Computed values

tetragonal indium gallium oxide InGaO₂ (I4̄m2, tetragonal) was studied in DFT (r2SCAN), where its volume of the conventional unit cell equals 123.2 Å³ and its number of formula units Z equals 2. Within MACE-MPA-0 (machine-learned potential), orthorhombic NiIn₅ intermetallic (Pmma, orthorhombic) is found to have a volume of the unit cell of 277.6 Å³ and a number of formula units Z of 2. Within r2SCAN+rVV10, monoclinic vanadium gallium chloride V₂GaCl₆ (C2/m, monoclinic) is found to have a volume of the unit cell of 404.9 Å³, a number of atoms in the cell of 18 and a volume per atom of 22.50 Å³. triclinic NiSe₆IBr (P1, triclinic) was studied in vdW-DF, where its volume of the unit cell (9 atoms) equals 269.0 Å³. CoPt3 (P-6m2) was studied in DFT (r2SCAN), where its cell volume equals 57.92 Å³ and its number of formula units Z equals 1. Within DFT (PBEsol), PdSn2 (Pnnm) is found to have a volume of the unit cell of 132.8 Å³ and a number of atoms in the cell of 6. Zr3TiCd2Au2 (P21/m) was studied in DFT (PBEsol), where its unit-cell volume equals 311.8 Å³, its number of atoms in the cell equals 16 and its volume per atom equals 19.49 Å³. Within SevenNet-l3i5 (machine-learned potential), La2PbZrO6 (R-3) is found to have a unit cell volume (hexagonal axes) of 509.1 Å³ and a number of atoms in the cell of 30. half-Heusler TiRuSb (F-43m) was studied in MACE-MPA-0 (machine-learned potential), where its volume of the conventional unit cell equals 230.5 Å³, its number of atoms in the cell equals 12 and its volume per atom equals 19.21 Å³. Within r2SCAN+rVV10, orthorhombic potassium sodium sulfide KNaS₃ (Cmc2₁, orthorhombic) is found to have a cell volume (Z = 4) of 494.4 Å³. tetragonal ordered In₀.₅Ga₀.₅Bi (I4̄2d, tetragonal) was studied in DFT (r2SCAN), where its unit cell volume (16 atoms) equals 562.4 Å³. Within DFT (PBEsol), orthorhombic beryllium zinc hydride Be₂ZnH₆ (C222, orthorhombic) is found to have a volume of the unit cell (Z = 2) of 174.0 Å³.